DFT results

compound & symmetry & method & remark & total spin moment [μB per formula unit] \\
\hline
CaCoCrWSe6 & P1 & DFT (r2SCAN) & the magnetic order is undecided & 3.31 \\